RaSn(BO3)2 (R-3)
functional: r²SCAN+rVV10
volume of the unit cell (hexagonal axes): 395.7 Å³
number of atoms in the cell: 30

B1 ScSe
functional: MS-PBEl
volume of the unit cell (Z = 4): 165.5 Å³

Ag3AlGa2S6 (P31m)
functional: PET-OMAD-S (machine-learned potential)
volume of the unit cell (12 atoms): 218.6 Å³

F6Li2Si (P321)
functional: r²SCAN+rVV10
volume of the unit cell: 254.9 Å³
number of formula units Z: 3
volume per atom: 9.440 Å³

TiCuAl (I4mm)
functional: PBEsol
volume of the unit cell (Z = 2): 84.45 Å³

Ag4Li3Zn (Im-3m)
functional: PBEsol
volume of the unit cell: 238.6 Å³
number of formula units Z: 2

antiperovskite InLa3N
functional: LDA
volume of the unit cell (5 atoms): 126.7 Å³

In4Bi3 (Cmcm)
functional: r²SCAN+rVV10
volume of the unit cell: 819.6 Å³
number of atoms in the cell: 28
volume per atom: 29.27 Å³

C3Sn (P-4m2)
functional: PET-OMAD-S+D3(BJ) (machine-learned potential)
volume of the unit cell: 39.91 Å³
number of atoms in the cell: 4

ZrTi2PtO (I4/mcm)
functional: PBEsol
volume of the unit cell: 286.6 Å³
number of atoms in the cell: 20
volume per atom: 14.33 Å³

N4NiWZr (P2/c)
functional: r2SCAN
volume of the unit cell (Z = 2): 170.4 Å³
volume per atom: 12.17 Å³

Cu4ScSn (F-43m)
functional: PBEsol
volume of the unit cell (24 atoms): 343.7 Å³

CsUAuTe3 (Cmcm)
functional: PBEsol
volume of the unit cell: 813.7 Å³
number of atoms in the cell: 24

Nb4Ta4Ti (Fmmm)
functional: r²SCAN+D3(BJ)
volume of the unit cell: 634.8 Å³
number of atoms in the cell: 36
volume per atom: 17.63 Å³

AgCo4Pd (F-43m)
functional: SevenNet-l3i5 (machine-learned potential)
volume of the unit cell (24 atoms): 318.4 Å³
volume per atom: 13.27 Å³

Ga8P5As2Sb (R3m)
functional: vdW-DF-C09
volume of the unit cell (hexagonal axes): 1071 Å³
number of formula units Z: 3
volume per atom: 22.31 Å³